PBEsol+DMFT gives the (100) facet of La-Rh-Ni-Ga compound LaRhNiGa<sub>2</sub> (space group P4/nmm) (8.5 Å slab) a γ of 9.745 mJ/(mol K²).
DFT (r2SCAN) gives the scandium carbide Sc<sub>2</sub>C (space group Fd-3m) a softest optical mode frequency at q = 0 (negative if unstable) of 182.0 cm^-1, an average linear thermal expansion coefficient at 300 K of 7.093 10⁻⁶/K, a mode-averaged Grüneisen parameter at T = 300 K of 0.962, a C<sub>p</sub>(300 K) of 63.57 J/(mol K) and an absolute entropy at 298.15 K of 62.22 J/(mol K).
r2SCAN+rVV10 gives LaTiSb2 (space group P4/nmm) a convex hull distance ΔE<sub>hull</sub> of 84 meV/atom, an atomisation energy per atom of 4.65 eV/atom, a total density of states (TDOS) at E<sub>F</sub> of 0.30 per eV per atom, a bare Sommerfeld coefficient of 2.84 mJ/(mol K²), a ρ of 6.72 g/cm³ and a heat of formation with spin-orbit effects included of -0.967 eV/atom.
PBEsol+DMFT predicts that TaMoS<sub>2</sub>Se<sub>2</sub> (space group R3m) has a γ of 6.558 mJ/(mol K²).
r2SCAN+rVV10 predicts that La<sub>27.7</sub>Hf<sub>10.2</sub>O<sub>62</sub> glass (remark: a learned potential made the glass) has a phonon entropy S<sub>ph</sub> (T = 300 K) of 3.04 k_B per atom and a vibrational zero-point energy of 52.9 meV/atom.
PBEsol+DMFT predicts that Co2Ni2SnGe (space group Pmc21) has a γ of 20.652 mJ/(mol K²).
DFT (r2SCAN) gives the La-Ag-In-Al compound La<sub>2</sub>Ag<sub>3</sub>InAl<sub>4</sub> (space group P-4m2) a convex hull distance ΔE<sub>hull</sub> of 28 meV/atom, an atomisation energy per atom of 3.75 eV/atom, a total density of states (TDOS) at E<sub>F</sub> of 0.38 per eV per atom, a bare Sommerfeld coefficient of 9.1 mJ/(mol K²) and a ρ of 6.26 g/cm³.
PBEsol+DMFT predicts that IrRhPt4Al4 (space group C2/m) has a γ of 6.00 mJ/(mol K²).
DFT (r2SCAN) gives the Mg-Ti-Ir compound Mg<sub>5</sub>TiIr<sub>6</sub> (space group Immm) a convex hull distance ΔE<sub>hull</sub> of 40 meV/atom, an atomisation energy per atom of 5.18 eV/atom, a total density of states (TDOS) at E<sub>F</sub> of 0.34 per eV per atom, a bare Sommerfeld coefficient of 9.6 mJ/(mol K²), a ρ of 12.46 g/cm³ and a heat of formation with spin-orbit effects included of -0.496 eV/atom.
DFT (r2SCAN) gives the yttrium scandium aluminum carbide Y<sub>2</sub>ScAlC (space group P4/mmm) a convex hull distance ΔE<sub>hull</sub> of 16 meV/atom, an atomisation energy per atom of 5.27 eV/atom, a total density of states (TDOS) at E<sub>F</sub> of 0.14 per eV per atom, a bare Sommerfeld coefficient of 1.70 mJ/(mol K²) and a ρ of 4.02 g/cm³.
r2SCAN+U+rVV10 predicts that Na3MoCl6 (space group P-31c) has a constant-volume heat capacity at 50 K of 76 J/(mol K), a constant-volume heat capacity at 100 K of 158 J/(mol K), a constant-volume heat capacity at 200 K of 218 J/(mol K), a constant-volume heat capacity at 298 K of 234 J/(mol K), a constant-volume heat capacity at 600 K of 246 J/(mol K) and a constant-volume heat capacity at 1000 K of 248 J/(mol K).
DFT (r2SCAN) predicts that the La-Rh-Sn compound La<sub>2</sub>Rh<sub>2</sub>Sn (space group P4/mbm) has a convex hull distance ΔE<sub>hull</sub> of 47 meV/atom, an atomisation energy per atom of 5.24 eV/atom, a total density of states (TDOS) at E<sub>F</sub> of 0.56 per eV per atom, a bare Sommerfeld coefficient of 6.60 mJ/(mol K²), a ρ of 8.60 g/cm³ and a heat of formation with spin-orbit effects included of -0.838 eV/atom.
DFT (r2SCAN) predicts that the Na-Sr-Sn compound Na<sub>10</sub>SrSn<sub>12</sub> (space group I-43m) has a phonon contribution to the entropy (T = 50 K) of 189 J/(mol K), a phonon contribution to the entropy (T = 100 K) of 458 J/(mol K), a phonon contribution to the entropy (T = 200 K) of 812 J/(mol K), a phonon contribution to the entropy (T = 298 K) of 1033 J/(mol K), a phonon contribution to the entropy (T = 600 K) of 1428 J/(mol K) and a phonon contribution to the entropy (T = 1000 K) of 1720 J/(mol K).
PET-OMAD-S (machine-learned potential) gives ordered CaS<sub>0.8</sub>Se<sub>0.2</sub> (space group I4/mmm) a softest optical mode frequency at q = 0 (negative if unstable) of 63.91 cm^-1, an average linear thermal expansion coefficient at 300 K of 13.98 10⁻⁶/K, a mode-averaged Grüneisen parameter at T = 300 K of 1.460, a C<sub>p</sub>(300 K) of 47.34 J/(mol K) and an absolute entropy at 298.15 K of 61.02 J/(mol K).
PBEsol+DMFT gives the (111) facet of β-Co (8.0 Å slab) a γ of 12.93 mJ/(mol K²).
r2SCAN+rVV10 predicts that Sr5Se4S (space group I4/mmm) has a constant-volume heat capacity at 50 K of 98 J/(mol K), a constant-volume heat capacity at 100 K of 188 J/(mol K), a constant-volume heat capacity at 200 K of 231 J/(mol K), a constant-volume heat capacity at 298 K of 241 J/(mol K), a constant-volume heat capacity at 600 K of 247 J/(mol K) and a constant-volume heat capacity at 1000 K of 249 J/(mol K).